Calculated properties

Task: estimate the r2SCAN result for Zr2Pt2Ag (space group P4/mbm, no. 127).
Answer: unit cell volume (10 atoms) 190.4 Å³

Task: estimate the rev-vdW-DF2 result for C14 YOs2.
Answer: unit cell volume 214.3 Å³, number of formula units Z 4 and volume per atom 17.86 Å³

Q: What does HSE06+D3 give for Hg2SeBr2 (space group I-4m2, no. 119)?
A: The unit cell volume is 307.4 Å³, the number of atoms in the cell is 10 and the volume per atom is 30.74 Å³.

Q: What does MACE-MPA-0 (machine-learned potential) give for SrCaS2 (space group R-3m, no. 166)?
A: The unit cell volume (hexagonal axes) is 306.8 Å³, the number of atoms in the cell is 12 and the volume per atom is 25.57 Å³.

Q: What does r2SCAN give for Pt5Cu (space group C2/m, no. 12)?
A: The unit cell volume is 176.9 Å³ and the number of atoms in the cell is 12.

Q: What does r2SCANh give for GeV4Se8 (space group I-4m2, no. 119)?
A: The unit cell volume (26 atoms) is 559.0 Å³.

Q: What does PBE0 give for AlPO4 (space group Cmcm, no. 63)?
A: The unit cell volume (24 atoms) is 233.0 Å³.

Task: estimate the r2SCAN result for Zr2FeNi3 (space group R-3m, no. 166).
Answer: unit cell volume (hexagonal axes, Z = 3) 255.4 Å³

Task: estimate the MS-B86bl result for RbCO (space group Fmmm, no. 69).
Answer: unit cell volume (24 atoms) 488.3 Å³ and volume per atom 20.35 Å³

Q: What does PBE+D3(BJ) give for SnPt3SSe7 (space group P3m1)?
A: The unit cell volume (Z = 1) is 250.6 Å³.

Q: What does MACE-MPA-0 (machine-learned potential) give for Fe4Pd3 (space group I4/mmm, no. 139)?
A: The unit cell volume (Z = 2) is 192.7 Å³.

Task: estimate the PET-OMAD-S (machine-learned potential) result for TiMoCN (space group R3m).
Answer: unit cell volume (hexagonal axes) 117.5 Å³, number of atoms in the cell 12 and volume per atom 9.792 Å³